When Ba1 Cr1 O5 Sr2 (I4/mcm) is calculated with r2SCAN+U, the shear modulus is 51.9 GPa, the Young's modulus (Y) is 130 GPa, the Poisson ratio (ν) is 0.25, the ρ is 5.30 g/cm³, the bulk modulus is 86.6 GPa and the universal elastic anisotropy index is 0.14.